DFT results

compound & space group & theory & shortest Ge nearest-neighbour distance [Å] & longest center-to-vertex distance in the Ge coordination polyhedron [Å] \\
\hline
Ge6Se5Te & C2/m, No. 12 & r²SCAN & 2.564 & 3.247 \\